Simulation summary

WC run on MgCdC3 (space group P2/m), 1 + 1 superlattice finished: density of states within about 0.4 eV of the Fermi level = 0.064 states/eV per atom
EAM (force field) run on TaCo₂Al (space group Fm3̄m), ε_biax = -1% in the (001) plane finished: energy relative to the unstrained cell = -0.384 meV/atom, mean in-plane stress, positive in tension = 0.601 GPa
r²SCAN run on InZr₄N₃ (space group P6₃/mmc) finished: formation energy = -1.59 eV/atom
r²SCAN run on LaMgAg2Al (space group I-4m2) finished: field gradient Vzz (La) = 5.76 ×10²¹ V/m², field gradient's asymmetry (La) = 0.00, quadrupole coupling size (La) = 28.7 MHz, highest NQR line (La) = 6.15 MHz, field gradient Vzz (Mg) = -0.43 ×10²¹ V/m², field gradient's asymmetry (Mg) = 0.00
r²SCAN run on V₄AlC₃ MAX phase finished: mean on site force constant (V) = 284 N/m, mean on site force constant (Al) = 120 N/m, mean on site force constant (C) = 299 N/m
HSE06 run on Ge₂TcO₆ (space group Pnnm) finished: net magnetic moment = 0.00 μB/atom
r²SCAN run on Ca₅Rh₁₉P₁₂ (space group P6̄2m) finished: interband ε2 (3 eV) = 13, interband ε2 (5 eV) = 7.0
HSE06+D3 run on In₃GaTe₂Se₂ (space group R3m), ε_biax = -1.2% in the (0001) plane finished: computed band gap = 0.80 eV
r²SCAN run on Mg₅Te₄Se (space group P3m1) (remark: signs depend on the cell's orientation) finished: second-harmonic coefficient (d33) = -7.11 pm/V, second-harmonic coefficient (d31) = 4.00 pm/V, second-harmonic coefficient (d22) = -0.32 pm/V
r2SCAN+U run on ScSnMoO₆ (space group P4₂nm) finished: highest phonon frequency = 794 cm-1, mean phonon frequency = 379 cm-1, Debye temperature of the mean phonon frequency = 727 K, widest phonon gap = 12 cm-1, zero point energy = 70.5 meV/atom, isochoric specific heat at 298 K = 0.471 J/(g K)
r²SCAN run on Nb₂Co₃Cu (space group R3̄m) finished: Poisson's ratio (Hill average) = 0.300, longitudinal speed of sound in a polycrystal = 6.415 km/s, transverse speed of sound in a polycrystal = 3.430 km/s, elastic Debye temperature = 489.3 K
r2SCAN+U run on Mn₂GaCr₃O₈ (space group R3̄m) finished: formation energy = -2.29 eV/atom
r²SCAN run on ZnSnF₆ (space group R3̄) finished: net magnetic moment = 0.00 μB/atom
r2SCAN with HSE06 band edges run on MgGeN₂ (space group I4̄2d), vacancy on the nitrogen sublattice (V_N) finished: emission width at 300 K (hole capture at charge 0) = 0.51 eV
PBEsol on HSE06 bands + SOC run on GaAlN₂ (space group Pmc2₁), hole transport finished: conductivity mass at 300 K (a) = 1.8 m_e, conductivity mass at 300 K (b) = 2.9 m_e, conductivity mass at 300 K (c) = 1.2 m_e
r2SCAN+rVV10 run on Hf₃NbSe₈ (space group R3̄m) finished: net magnetic moment = 0.00 μB/atom